{"compound": "Ti2Re2AlC3", "space_group": "P63/mmc", "method": "r²SCAN", "remark": "the magnetic order is undecided", "total magnetic moment [μB/formula unit]": 0.37}
{"compound": "OsSi₄As₃P", "space_group": "#1", "method": "r²SCAN", "total magnetic moment [μB/formula unit]": 0.00}